Calculated properties

Within r2SCAN, orthorhombic Ag3PO4 (Pmn21) is found to have a C44 of 5.1 GPa, a C55 of 6.1 GPa and a C66 of 2.5 GPa.

Within r2SCAN+U, Ni2MnF6 (P-31m) is found to have a hole effective mass in the ab plane of 9.2 mₑ and a hole effective mass along c of 3.9 mₑ.

trigonal La6MgGe2Se14 (P3) was studied in r2SCAN and r2SCAN+rVV10, where its highest polar LO phonon frequency equals 310 cm-1.

HfCuSi (I4/mmm) was studied in r2SCAN, where its CIELAB lightness L* equals 75, its colour parameter a* equals 0.00, its b* equals 1 and its C* equals 1.

Within r2SCAN, orthorhombic Sr2Pt2ZnAl (Ibam) is found to have a worst-axis resistivity scaling figure of merit ρ_0 × λ of 72.2 ×10⁻¹⁶ Ω m².

MgHg2S3 (Imm2) was studied in r2SCAN+rVV10, where its incompressibility equals 61 GPa.

Within r2SCAN, tetragonal CaYRhPd (P4mm) is found to have a worst-axis resistivity scaling figure of merit ρ_0 × λ of 34.1 ×10⁻¹⁶ Ω m².

Within r2SCAN+rVV10 with HSE06 band edges, Pm-3m MgAg(110) on F-43m ZnS(110) (remark: this method failed a lab check: a barrier's change between two metals on one substrate) is found to have an electron injection barrier of 1.24 eV and a hole injection barrier of 2.16 eV.

orthorhombic Sr4Sn3Si (Pmm2) (+1.5% uniaxial strain parallel to [001]) was studied in LDA, where its D(E) averaged from about 0.2 eV below to about 0.2 eV above E_F equals 0.438 states/eV per atom, its E_strain equals 1.424 meV atom⁻¹ and its σ_uniaxial (tensile > 0) equals 0.954 GPa.

tetragonal Na2ZnSiTe4 (I-42m) was studied in HSE06, where its theoretical band gap E_g equals 1.13 eV.

Within r2SCAN+rVV10 with HSE06 band edges, Pm-3n Nb3Ge(110) on Fm-3m PbSe(110) (remark: this method failed a lab check: a barrier's change between two metals on one substrate) is found to have a hole injection barrier of 0.511 eV.

rhombohedral Ba4NiO6 (R-3c) (300 K) was studied in r2SCAN+U, where its κ_ph ∥ a equals 2.9 W/mK, its κ_L along b equals 2.9 W/mK and its κ_L,c equals 3.3 W/mK.

Within r2SCAN with HSE06 band edges, a substitutional P impurity at the Se site (P_{Se}) in cubic RhSbSe (P213) is found to have a (0/1-) acceptor level above the valence band of 0.01 eV and a (0/1-) acceptor level below the conduction band of 1.18 eV.

triclinic Zn6S2Te3Se (P1) (at a pressure of 4 GPa) was studied in GLLB-SC, where its m_e* equals 0.14 mₑ.

Sb-121 Mossbauer data on trigonal CuSbF6 (P-31c) was studied in r2SCAN, where its Sb isomer shift δ (vs. InSb) equals 5.99 mm/s, its quadrupole coupling eQV_zz at the Sb site equals 0.46 mm/s, its electric field gradient (EFG) V_zz at antimony nuclei equals -1.05 ×10²¹ V/m² and its quadrupole asymmetry parameter for antimony equals 0.00.

Within HISS+SOC, SrFe2PAs (I4mm) is found to have a D(E) averaged from about 0.4 eV below to about 0.4 eV above E_F of 0.200 states/eV per atom.